DFT results

## cubic RbCaF3
r2SCAN+D4 results
elastic constant C33: 123 GPa
elastic constant C44: 20.9 GPa
elastic constant C66: 20.9 GPa

## CaB6 (Pm-3m)
r2SCANh results
elastic constant C33: 461 GPa
elastic constant C44: 46.8 GPa
elastic constant C66: 46.8 GPa

## monoclinic As2Te3
vdW-DF3-opt2 results
elastic constant C33: 49.3 GPa
elastic constant C44: 44.0 GPa
elastic constant C66: 16.6 GPa

## Lu2N (I41/amd)
DFT (PBEsol) results
elastic constant C33: 146.4 GPa
elastic constant C44: 74.16 GPa
Poisson's ratio (Hill average): 0.233
longitudinal speed of sound in a polycrystal: 4.184 km/s
transverse speed of sound in a polycrystal: 2.469 km/s
elastic Debye temperature: 310.5 K

## Ta2Ag (P4/nmm)
DFT (PBEsol) results
elastic constant C33: 250.4 GPa
elastic constant C44: 71.39 GPa
Poisson's ratio (Hill average): 0.343
longitudinal speed of sound in a polycrystal: 4.272 km/s
transverse speed of sound in a polycrystal: 2.088 km/s
elastic Debye temperature: 270.1 K

## Ta2W2Al (I4/mmm)
DFT (PBEsol) results
elastic constant C33: 338.4 GPa
elastic constant C44: 101.4 GPa
Poisson's ratio (Hill average): 0.321
longitudinal speed of sound in a polycrystal: 4.699 km/s
transverse speed of sound in a polycrystal: 2.410 km/s
elastic Debye temperature: 316.7 K

## K2MgGeS4 (I-42m)
DFT (PBEsol) results
elastic constant C33: 93.62 GPa
elastic constant C44: 11.51 GPa
Poisson's ratio (Hill average): 0.264
longitudinal speed of sound in a polycrystal: 4.253 km/s
transverse speed of sound in a polycrystal: 2.408 km/s
elastic Debye temperature: 279.4 K

## zinc-blende AlAs (F-43m)
DFT (PBE) results
elastic constant C33: 104 GPa
elastic constant C44: 51.3 GPa
elastic constant C66: 51.3 GPa
experimental value: C44 = 57.2 GPa (zinc blende, 300 K)

## Nb2CAs MAX phase (P63/mmc)
HSE06 hybrid DFT results
elastic constant C33: 402 GPa
elastic constant C44: 188 GPa
elastic constant C66: 130 GPa

## sphalerite-type CdTe
rVV10 results
elastic constant C33: 46.1 GPa
elastic constant C44: 17.1 GPa
elastic constant C66: 17.1 GPa
experimental value: C44 = 19.9 GPa (cubic, single crystal)

## Ru6RhAl7 (P4/mmm)
DFT (PBEsol) results
elastic constant C33: 347.6 GPa
elastic constant C44: 131.2 GPa
Poisson's ratio (Hill average): 0.275

## Ag2PbSnCl6 (R3)
DFT (PBEsol) results
elastic constant C33: 28.04 GPa
elastic constant C44: 5.35 GPa
Poisson's ratio (Hill average): 0.436
longitudinal speed of sound in a polycrystal: 2.702 km/s
transverse speed of sound in a polycrystal: 0.909 km/s
elastic Debye temperature: 103.1 K

## YFe2Ga2C (P4/mmm)
DFT-LDA results
elastic constant C33: 279.5 GPa
elastic constant C44: 109.8 GPa
Poisson's ratio (Hill average): 0.232
longitudinal speed of sound in a polycrystal: 6.775 km/s
transverse speed of sound in a polycrystal: 4.002 km/s
elastic Debye temperature: 562.7 K

## Be3Mn4Si3O12S (P-43n)
vdW-DF2 results
elastic constant C33: 155 GPa
elastic constant C44: 52.6 GPa
elastic constant C66: 52.6 GPa

## Ba4SiP (P4/mmm)
DFT (PBEsol) results
elastic constant C33: 55.12 GPa
elastic constant C44: 5.79 GPa
Drude plasma energy (mean over directions): 1.941 eV
Drude plasma energy (in the basal plane): 1.955 eV
Drude plasma energy (along c): 1.914 eV
resistivity times mean free path, ρλ (mean over directions): 35.50 10⁻¹⁶ Ω m²

## NbAuMg (P63/mmc)
r2SCAN meta-GGA results
elastic constant C33: 252.0 GPa
elastic constant C44: 18.35 GPa
Poisson's ratio (Hill average): 0.388
longitudinal speed of sound in a polycrystal: 4.132 km/s
transverse speed of sound in a polycrystal: 1.765 km/s
elastic Debye temperature: 228.8 K